Calculated properties

Calculations on KSrNpCl6 in P-31c with r2SCAN+U yield an average volume per atom of 34.3 Å³/atom.
Calculations on Ag2CdSiSe3Te in Cm (at 1.5 GPa) with DFT-r2SCAN yield an average volume per atom of 26.2 Å³/atom.
With r2SCAN+rVV10, we obtain for CaS4TlV in P21/m an average volume per atom of 24.8 Å³/atom.
Calculations on ordered W0.5Mo0.5S0.5Se1.5 in P21/m (under 1 GPa) with vdW-DF2 yield an average volume per atom of 22.4 Å³/atom.
Calculations on Cu2MnPt8 in C2/m with DFT-r2SCAN yield an average volume per atom of 14.6 Å³/atom.
Calculations on Ca2NpO4 in Pbam with DFT-r2SCAN yield an average volume per atom of 14.4 Å³/atom.
With DFT-r2SCAN, we obtain for Ca3N2 in C2/m an average volume per atom of 17.1 Å³/atom.
Calculations on BiTeZr2 in P21/c with r2SCAN+rVV10 yield an average volume per atom of 25.4 Å³/atom.